## zirconium ditelluride (ZrTe2) (No. 64)
PBE+D3(BJ) results
unit cell volume: 353.9 Å³
number of formula units Z: 4
volume per atom: 29.49 Å³

## LiCuTe (No. 216)
r2SCAN+rVV10 results
unit cell volume: 222.8 Å³
number of atoms in the cell: 12

## InGaP2 (No. 31)
r2SCAN results
unit cell volume (8 atoms): 182.9 Å³
volume per atom: 22.86 Å³

## SnSi4C2Ge3 (No. 44)
rMS-RPBEl results
unit cell volume (20 atoms): 348.9 Å³

## Rb2Ca2(SO4)3 (P213)
r2SCAN results
unit cell volume: 1194 Å³
number of formula units Z: 4

## Sr3CaV12O32 (No. 12)
r2SCAN+U results
unit cell volume: 1332 Å³
number of formula units Z: 2
volume per atom: 13.88 Å³

## Mg2Pt2Ru3IrO16 (Imm2)
r2SCAN results
unit cell volume: 510.2 Å³
number of formula units Z: 2

## VInO2 (No. 166)
MS-B86bl results
unit cell volume (hexagonal axes): 160.8 Å³
number of formula units Z: 3

## CSi3 (No. 160)
LDA results
unit cell volume (hexagonal axes): 167.7 Å³
number of atoms in the cell: 12

## 2H-VS2 (P63/mmc)
LDA results
remark: doubtful
unit cell volume: 95.01 Å³
number of atoms in the cell: 6

## Cu2As (P4/nmm)
MACE-MPA-0 (machine-learned potential) results
unit cell volume: 86.84 Å³
number of formula units Z: 2

## CoPTe (No. 198)
r2SCAN results
unit cell volume: 198.0 Å³
number of formula units Z: 4

## GeSb2Te4 (R-3m)
LDA results
unit cell volume (hexagonal axes): 603.7 Å³
number of formula units Z: 3
volume per atom: 28.75 Å³

## Ba4Nb2O9 (No. 176)
SevenNet-l3i5 (machine-learned potential) results
unit cell volume (30 atoms): 551.7 Å³
volume per atom: 18.39 Å³

## Rh5PdAl6 (No. 71)
r2SCAN results
unit cell volume: 321.1 Å³
number of atoms in the cell: 24

## Ba2OTe (No. 129)
PET-OMAD-S (machine-learned potential) results
unit cell volume: 250.0 Å³
number of atoms in the cell: 8
volume per atom: 31.25 Å³